Computed values

Fr2CoS2 in Ibam was studied in r2SCAN+rVV10, where its Vzz at the Fr nucleus equals -13.2 ×10²¹ V/m², its η of the EFG at Fr equals 0.05, its Vzz at the Co nucleus equals -2.74 ×10²¹ V/m², its η of the EFG at Co equals 0.35, its Co NQCC (absolute value) equals 27.8 MHz and its frequency of the uppermost Co NQR line equals 5.88 MHz. C1 Co2 La1 Sn2 Y1 in Cm was studied in r²SCAN, where its Vzz at the La nucleus equals 4.73 ×10²¹ V/m², its η of the EFG at La equals 0.84, its La NQCC (absolute value) equals 23.6 MHz, its frequency of the uppermost La NQR line equals 4.67 MHz, its Vzz at the Y nucleus equals 3.70 ×10²¹ V/m² and its η of the EFG at Y equals 0.53. YMn2P2 in I4/mmm was studied in r²SCAN, where its Vzz at the Y nucleus equals 2.70 ×10²¹ V/m², its η of the EFG at Y equals 0.77, its Vzz at the Mn nucleus equals 3.67 ×10²¹ V/m², its η of the EFG at Mn equals 0.00, its Mn NQCC (absolute value) equals 29.3 MHz and its frequency of the uppermost Mn NQR line equals 8.80 MHz. Within r²SCAN, Sc12Co5Zn in Immm is found to have a Vzz at the Zn nucleus of 3.61 ×10²¹ V/m², a η of the EFG at Zn of 0.39, a Zn NQCC (absolute value) of 10.6 MHz and a frequency of the uppermost Zn NQR line of 3.10 MHz.